Compound  Space group  Case  experiment  Theory  Remark  Result
Ir(111) on Sc2O3(110) (bixbyite structure)  -  -  -  r2SCAN+rVV10  this method failed a lab check: a work of adhesion's change between two substrates  work of separation 1.54 J/m²; work of adhesion (at most twice the metal's surface energy) 1.54 J/m²; contact angle 118 degrees
CdGeAsP  I212121, No. 24  -  -  r2SCAN  -  density 5.072 g/cm³; mean distance to the nearest neighbour 2.428 Å; lattice constant a 5.824 Å; lattice constant b 5.906 Å; lattice constant c 11.08 Å; mean distance from P to its 4 nearest neighbours 2.465 Å
Zr4C2ON  R-3m, No. 166  -  -  r2SCAN  -  volume 13 Å³ per atom
Rb3HSe2O8  C2/c  -  -  r2SCAN  -  distance to the next valence band 0.00 eV
LaMgGe  P4/nmm, No. 129  -  -  r2SCAN  -  field gradient Vzz (La) 6.03 ×10²¹ V/m²; field gradient's asymmetry (La) 0.00; quadrupole coupling size (La) 30.0 MHz; highest NQR line (La) 6.44 MHz; field gradient Vzz (Mg) -0.42 ×10²¹ V/m²; field gradient's asymmetry (Mg) 0.00
Sr2Ca3As4  P21/c  at 300 K  -  r2SCAN+rVV10  -  lattice thermal conductivity within one 100 nm grain (a) 1.2 W/(m K); lattice thermal conductivity within one 100 nm grain (b) 1.2 W/(m K); lattice thermal conductivity within one 100 nm grain (c) 1.3 W/(m K)
K2BaNpF8  I-4m2, No. 119  -  -  r2SCAN+U  -  formation energy -3.8 eV per atom
SrSi2O5  Cmce, No. 64  hole transport  -  HSE06 + SOC  -  highest power factor over relaxation time (300 K) 11 ×10¹⁰ W/(m K² s); highest power factor over relaxation time (600 K) 19 ×10¹⁰ W/(m K² s); highest power factor over relaxation time (900 K) 28 ×10¹⁰ W/(m K² s)
film of orthorhombic Co2Si(100) on orthorhombic PbCl2(001)  -  -  -  r2SCAN+rVV10  -  shortest distance across 2.21 Å; interface dipole -0.342 eV
ScAl2Ga2N5  Imm2, No. 44  -  -  PBEsol  -  transverse speed of sound in a polycrystal 4.189 km/s; elastic Debye temperature 617.4 K
TiVO4  Pm, No. 6  -  -  r2SCAN+U  -  electrons per atom (filled shells, Ti 3d) 1.9; band centre from the valence band top (filled shells, Ti 3d) -4.71 eV; electrons per atom (filled shells, V 3d) 2.9; band centre from the valence band top (filled shells, V 3d) -3.81 eV; electrons per atom (filled shells, O 2p) 4.9; band centre from the valence band top (filled shells, O 2p) -3.99 eV
Ag2ZnGeTe4  I-4, No. 82  -  -  r2SCAN+rVV10  -  bulk over shear modulus 2.96; longitudinal sound speed 3.44 km/s; transverse sound speed 1.66 km/s; mean sound speed 1.87 km/s; Debye temperature 179 K; minimum lattice thermal conductivity 0.39 W/(m K)
Mn3Se4  P-1, No. 2  -  -  r2SCAN  -  shear modulus 24.1 GPa; Young's modulus 61.5 GPa; Poisson ratio 0.27; density 5.38 g/cm³; hydrostatic bulk modulus 40.6 GPa; universal anisotropy index 0.85
MgRh2Ge  P4/mmm, No. 123  -  -  r2SCAN  -  field gradient Vzz (Mg) -0.99 ×10²¹ V/m²; field gradient's asymmetry (Mg) 0.00; quadrupole coupling size (Mg) 4.79 MHz; highest NQR line (Mg) 1.44 MHz; field gradient Vzz (Rh) 3.27 ×10²¹ V/m²; field gradient's asymmetry (Rh) 0.77
Y3Pd4Al2  C2/m, No. 12  -  -  r2SCAN  -  volume 20 Å³ per atom
Y6Co2Au  Immm  -  -  r2SCAN  -  plasma frequency 1.64 eV; rms Fermi velocity 1.90 ×10⁵ m/s; resistivity times mean free path 37.1 ×10⁻¹⁶ Ω m²; lowest plasma frequency 1.48 eV; highest plasma frequency 1.87 eV; resistivity times mean free path along best axis 28.6 ×10⁻¹⁶ Ω m²
tetragonal NH6PO4  -  free carriers (electrons)  -  r2SCAN + SOC  -  highest power factor over relaxation time (300 K) 3.0 ×10¹⁰ W/(m K² s); highest power factor over relaxation time (600 K) 8.4 ×10¹⁰ W/(m K² s); highest power factor over relaxation time (900 K) 15 ×10¹⁰ W/(m K² s)
La2RhIn4Ge2  I4/mmm, No. 139  -  -  rMS-RPBEl  -  density of states within about 0.2 eV of the Fermi level 0.413 states/eV per atom
KNa2PO3S  Cm, No. 8  (001)-plane biaxial strain: -0.5%  -  PBEsol  -  energy relative to the unstrained cell 0.124 meV/atom; mean in-plane stress, positive in tension -0.242 GPa
KLaTeS  R3m, No. 160  -  -  r2SCAN+rVV10  -  electron density of states mass 1.7 m_e; effective density of conduction states at 300 K 5.7e+19 per cm³; distance to the next conduction band 0.98 eV; hole mass 1.0 m_e; hole density of states mass 2.0 m_e; effective density of valence states at 300 K 7e+19 per cm³
2H-GaAs  -  -  GaAs (F-43m): refractive index 3.3 (below the gap); GaAs (zincblende, F-43m): refractive index 3.3 (300 K)  r2SCAN  -  refractive indices for light polarised (across c) 3.309; refractive indices for light polarised (along c) 3.369
Sr2Pt6SiAs  R-3m, No. 166  -  -  r2SCAN  -  interband ε2 (3 eV) 12; interband ε2 (5 eV) 4.9
MgSnAsP  Cc, No. 9  -  -  r2SCAN+rVV10  -  elastic constant (C46) -0.4 GPa
WSeS  P-6m2, No. 187  free carriers (electrons)  -  r2SCAN + SOC  The undoped crystal's own electrons and holes change the coefficient by 10 μV/K or more up to 10¹⁹ per cm³ at 900 K, and the second set's often at heavier doping and lower temperature too. Those values hang on the gap, and on giving electrons and holes the same relaxation time. r2SCAN usually makes a gap too narrow. HSE06 gives these bands a gap of 0.98 eV  highest power factor over relaxation time (300 K) 8.5 ×10¹⁰ W/(m K² s); highest power factor over relaxation time (600 K) 23 ×10¹⁰ W/(m K² s); highest power factor over relaxation time (900 K) 40 ×10¹⁰ W/(m K² s)